{"formula": "C4O2Se4", "sg": "No. 14", "xc": "r²SCAN+D4", "hole effective mass m_h* harmonically averaged over directions [m0]": 3.158}
{"formula": "Lu2OS2", "sg": "P21/c", "case": "at 5 GPa", "xc": "r²SCAN", "hole effective mass m_h* harmonically averaged over directions [m0]": 0.727}
{"formula": "Ba5Hf4O13", "sg": "No. 139", "case": "+2% strain applied along the [001] axis", "xc": "r²SCAN", "hole effective mass m_h* harmonically averaged over directions [m0]": 1.601, "strain-induced change in total energy [meV/atom]": 3.974, "longitudinal stress in uniaxial tension (+) or compression (−) [GPa]": 4.250}
{"formula": "Mg5SSe4", "sg": "R3m", "xc": "GGA-PBEsol", "hole effective mass m_h* harmonically averaged over directions [m0]": 0.611, "VRH shear modulus G [GPa]": 15.52, "polycrystalline Young's modulus (Hill) [GPa]": 42.13, "C11 [GPa]": 75.21, "C12 [GPa]": 38.53}